compound; symmetry; case; functional; remark; result
CuNbO3; C2/m, No. 12; -; MACE-MPA-0+D3(BJ) (machine-learned potential); -; min. optical phonon freq. at Γ (imag. as negative) 41.58 cm⁻¹
Fe3NiAl4; P4/mmm, No. 123; (101) surface plane; r²SCAN; -; WF 4.34 eV
Sc4CO; Imma, No. 74; -; r²SCAN; -; "unscreened free-carrier plasma energy ħω_p 2.88 eV; smallest eigenvalue of the unscreened plasma frequency tensor 2.74 eV; lowest volume plasmon energy Ep 13.14 eV; total solar absorptance of an opaque surface 54 %; luminous transmittance T_lum for a 10 nm thin film 43 %; energy width ΔE of the hyperbolic window 0.00 eV"
CsYMnI6; P312, No. 149; -; r2SCAN+U+rVV10; -; "valence-band effective DOS at room temperature 2.4e+20 cm⁻³; separation of the two highest valence bands in the VBM spin channel 0.00 eV; magnitude of the VBM offset between spin channels 0.27 eV"
AgCuZnSiTe4; I-4, No. 82; missing Te atom, in the growth regime where the defect forms most readily; r2SCAN+rVV10 with HSE06 band edges; -; "defect formation energy at the valence band maximum (q = +1) 2.77 eV; defect formation energy at the valence band maximum (q = 0) 2.22 eV; defect formation energy at the valence band maximum (q = -1) 3.11 eV; defect formation energy at the valence band maximum (q = -2) 3.66 eV"
YGaO3; C2/c, No. 15; 600 K; r²SCAN; -; "κ_lat (a axis) 2.9 W/m-K; lattice thermal conductivity κl in the b direction 2.5 W/m-K; lattice part of the thermal conductivity along c 3.6 W/m-K"
NiV2O4(SeO3)2; P-1, No. 2; -; r2SCAN+U; -; "average atomic basin volume of nickel from Bader analysis 8.7 Å^3; average atomic basin volume of vanadium from Bader analysis 6.5 Å^3; average atomic basin volume of selenium from Bader analysis 14.0 Å^3; average atomic basin volume of oxygen from Bader analysis 13.0 Å^3"
SrCaMg2In2; P-3m1, No. 164; -; r²SCAN; -; "modulus of the calcium nuclear quadrupole coupling e²Qq/h 0.299 MHz; highest Ca NQR frequency 0.064 MHz; EFG Vzz (Mg) 1.59 ×10²¹ V/m²; η of the EFG at Mg 0.00; modulus of the magnesium nuclear quadrupole coupling e²Qq/h 7.67 MHz; highest Mg NQR frequency 2.30 MHz"
Rb3Ho2TmO6; C2/m, No. 12; -; HSE06; 4f levels left out; calculated direct gap Eg^dir 5.22 eV
Cs4ZnS3; P2_1/c, No. 14; -; r2SCAN+rVV10; -; atomic volume 37.9 Å³/atom
CoIrP; F-43m, No. 216; -; r²SCAN; -; ΔEf -0.47 eV per atom
Cs3CaIn3I8; R-3m; -; r2SCAN+rVV10; -; "modulus of the calcium nuclear quadrupole coupling e²Qq/h 0.248 MHz; highest Ca NQR frequency 0.053 MHz; EFG Vzz (In) 1.50 ×10²¹ V/m²; η of the EFG at In 0.35; modulus of the indium nuclear quadrupole coupling e²Qq/h 27.9 MHz; highest In NQR frequency 4.61 MHz"
AuGaSb; P-1, No. 2; -; r²SCAN; -; "EFG Vzz (Ga) -10.3 ×10²¹ V/m²; η of the EFG at Ga 0.73; modulus of the gallium nuclear quadrupole coupling e²Qq/h 42.5 MHz; highest Ga NQR frequency 23.1 MHz; EFG Vzz (Sb) -8.12 ×10²¹ V/m²; η of the EFG at Sb 0.87"
WTi3C4; I4/mmm, No. 139; (100) surface plane, 8.6 Å slab; PBEsol; -; WF 4.04 eV
Cs2CoNpO6; I4/mmm; -; r2SCAN+U; -; "hull distance 134 meV/atom; ρ 6.23 g cm⁻³; E_form (SOC) -2.160 eV per atom"
KNa2ScCl6; R3, No. 146; -; r2SCAN+rVV10; -; "electron mass m* in the basal (ab) plane 48 m0; c-axis electron effective mass 20 m0"
Ca(VO)2(PO4)2; Fdd2, No. 43; -; r2SCAN+U; -; magnetic polarization J 0.14 T
CsCl-type TiAl; -; -; PBEsol; without LO-TO splitting; highest-frequency Γ mode without LO–TO splitting 323 cm⁻¹
amorphous cobalt-iron-boron (69 at.% Co, 18 at.% Fe and 13 at.% B); -; -; r²SCAN; a learned potential made the glass; "mass density 8.315 g cm⁻³; average coordination number Z 12.3; average bond length 2.454 Å; formation energy per atom 0.0461 eV per atom"
UNi2P2; I4/mmm, No. 139; -; r²SCAN; -; "mean Bader charge on uranium atoms 1.61 e; mean Bader charge on nickel atoms 0.02 e; mean Bader charge on phosphorus atoms -0.82 e"
Rb2TeSe2; Cmc2_1, No. 36; (010) surface plane, terminated by Rb over Rb and 2 Se, from the bulk band edges; HSE06; -; surface ionization energy 3.52 eV
LaFI2; -; 2D sheet, bilayer, 180° twist, I on top of F; HSE06+D3; -; electron affinity χ 3.36 eV
V3MnAl2; P4mm, No. 99; -; r²SCAN; -; "imaginary part of the dielectric constant due to interband transitions at 0.5 eV 13; imaginary part of the dielectric constant due to interband transitions at 0.75 eV 16; imaginary part of the dielectric constant due to interband transitions at 1 eV 19; imaginary part of the dielectric constant due to interband transitions at 1.25 eV 20; imaginary part of the dielectric constant due to interband transitions at 1.5 eV 30; imaginary part of the dielectric constant due to interband transitions at 2 eV 25"
Y(CN2)F; Cmcm, No. 63; -; r²SCAN; -; "rms displacement u_rms of N along [100] at T = 298 K 0.091 Å; root-mean-square displacement of nitrogen atoms along b at 298 K 0.076 Å; square root of the c-axis mean-square displacement (MSD) of N at 298 K 0.088 Å; rms displacement u_rms of F along [100] at T = 298 K 0.082 Å; root-mean-square displacement of fluorine atoms along b at 298 K 0.096 Å; square root of the c-axis mean-square displacement (MSD) of F at 298 K 0.090 Å"